First-principles data

We ran LDA on the (010) facet of Zr$_3$ZnN (Cmcm, orthorhombic) and found that its surface energy is 1.92 J/m2. When the junction between InAsP (P fraction 0.4375) and InAsP (P fraction 0.9375) on InP(001) is calculated with HSE06 with spin–orbit coupling, the electron barrier from the first layer into the second is 0.233 eV, the hole barrier from the first layer into the second is 0.310 eV, the computed first layer's gap is 0.767 eV and the computed second layer's gap is 1.31 eV. When Ba$_2$NpHfO$_6$ (C2/m, monoclinic) is calculated with HSE, the computed least direct gap is 3.74 eV. We ran r2SCAN+rVV10 on non-crystalline Ta$_2$O$_5$–BaO–GeO$_2$ (61.3 mol% Ta$_2$O$_5$, 24.2 mol% BaO, 14.5 mol% GeO$_2$) (remark: a learned potential made the glass) and found that its electronic dielectric constant is 4.01 and its static dielectric constant is 18.4. When InZr$_4$Te$_8$ (R$\bar{3}$m, rhombohedral) is calculated with r²SCAN, the magnetic moment is 0.00 μB/atom. When AgPdO$_3$ (Cmmm, orthorhombic) is calculated with r²SCAN, the mean Bader charge (Ag) is 1.01 e, the mean Bader charge (Pd) is 1.49 e and the mean Bader charge (O) is -0.83 e. We ran r2SCAN+rVV10 on Pb$_2$Sb$_2$Te$_5$ (P$\bar{3}$m1, trigonal) and found that its computed layer band gap is 1.00 eV, its computed layer least direct gap is 1.05 eV and its computed layer band gap with spin-orbit coupling is 0.48 eV. We ran r²SCAN on NaSmS$_2$ (R$\bar{3}$m, rhombohedral) and found that its field gradient Vzz (Na) is -0.064 ×10²¹ V/m², its field gradient's asymmetry (Na) is 0.00, its quadrupole coupling size (Na) is 0.161 MHz, its highest NQR line (Na) is 0.081 MHz, its field gradient Vzz (S) is -0.034 ×10²¹ V/m² and its field gradient's asymmetry (S) is 0.00.